Simulation summary

According to r2SCAN, FrPdO2 [Cmcm] has a volume of the conventional unit cell of 404.4 Å³, a number of formula units Z of 4 and a volume per atom of 25.28 Å³.
According to PBEsol, LuF3 [Pmmn, #59] has a unit cell volume of 89.59 Å³ and a number of atoms in the cell of 8.
At the r²SCAN+U level, CsKNpCl6 [P-31c, #163] shows a volume of the conventional unit cell of 645.3 Å³ and a number of atoms in the cell of 18.
According to PBE+D3(BJ), ordered SnS0.5SeTe0.5 [P-3m1, #164] has a cell volume (12 atoms) of 309.1 Å³.
According to MACE-MPA-0 (machine-learned potential), MgCd2Zn2Se5 [R3m, #160] has a cell volume (hexagonal axes) of 808.0 Å³ and a number of formula units Z of 3.
At the r2SCAN level, HfZrCSe [R3m, #160] shows a unit-cell volume (hexagonal axes) of 193.8 Å³, a number of formula units Z of 3 and a volume per atom of 16.15 Å³.
At the r2SCAN level, Cs2RbTaS2Se2 [Ccc2] shows a unit cell volume of 1216 Å³ and a number of atoms in the cell of 32.
According to SevenNet-0 (machine-learned potential), Hf2Nb2NiPd [P4mm, #99] has a unit cell volume (6 atoms) of 105.9 Å³.
According to r²SCAN+rVV10, KVOF3 [Amm2, #38] has a unit cell volume of 356.4 Å³ and a number of atoms in the cell of 24.
According to optB88-vdW, Ge2STe [R3m, #160] has a unit-cell volume (hexagonal axes) of 308.3 Å³, a number of formula units Z of 3 and a volume per atom of 25.69 Å³.
According to PBEsol, CdP2 [I4122, #98] has a unit-cell volume (12 atoms) of 260.6 Å³.
According to r²SCAN+U, Fe4SiO5(PO4)F [C2, #5] has a volume of the conventional unit cell of 369.3 Å³, a number of atoms in the cell of 32 and a volume per atom of 11.54 Å³.
At the MACE-MPA-0 (machine-learned potential) level, HfCrC [P3m1, #156] shows a unit cell volume (Z = 1) of 38.51 Å³ and a volume per atom of 12.84 Å³.
At the SevenNet-0 (machine-learned potential) level, GeSn2N4 [R3m, #160] shows a cell volume (hexagonal axes, Z = 6) of 529.7 Å³.
According to vdW-DF, SrAs2O6 [P-31m, #162] has a conventional cell volume of 123.0 Å³ and a number of formula units Z of 1.
According to r2SCAN, Mg2Ru5GaSi2 [P4/mbm, #127] has a unit-cell volume (20 atoms) of 290.2 Å³.